Simulation summary

Within r2SCAN+U, orthorhombic Co2(SeO3)F2 (Pnma) (T/K = 300) is found to have a median free path (heat carriers) of 33 nm, a median speed (heat carriers) of 2.8 km/s and a median lifetime (heat carriers) of 10 ps.
Within r2SCAN meta-GGA, triclinic Ca2CrN3 (P-1) (T/K = 600) is found to have a median free path (heat carriers) of 9.8 nm, a median speed (heat carriers) of 3.8 km/s and a median lifetime (heat carriers) of 2.3 ps.
orthorhombic Ho2ZnS4 (Pnma) (T/K = 300) was studied in r2SCAN meta-GGA, where its median free path (heat carriers) equals 120 nm, its median speed (heat carriers) equals 2.1 km/s and its median lifetime (heat carriers) equals 52 ps.
Within r2SCAN+rVV10, trigonal Mg2Ga2Se4S (P-3m1) (T/K = 300) is found to have a median free path (heat carriers) of 31 nm, a median speed (heat carriers) of 2.2 km/s and a median lifetime (heat carriers) of 14 ps.